DFT results

Q: What does DFT-r2SCAN give for orthorhombic In4 Lu5 Pd2 (space group No. 55)?
A: The formation energy relative to the convex hull is 0.0 meV per atom, the cohesive energy is 4.33 eV per atom, the density of states at the Fermi level is 0.50 per eV per atom, the bare linear specific-heat coefficient γb is 12.9 mJ/(mol K²) and the D_calc is 10.21 g/cm3.

Task: estimate the DFT-r2SCAN result for orthorhombic Cu6 Fe1 Zn5 (space group No. 65).
Answer: formation energy relative to the convex hull 57 meV per atom, cohesive energy 2.99 eV per atom, density of states at the Fermi level 0.32 per eV per atom, bare linear specific-heat coefficient γb 9.1 mJ/(mol K²) and D_calc 8.54 g/cm3